## CsCdSb (P6̄m2, No. 187), element: Cs
PBEsol, harmonic, at constant volume results
harmonic lattice specific heat at 298 K computed with the PBEsol functional: 73.5 J/(mol K)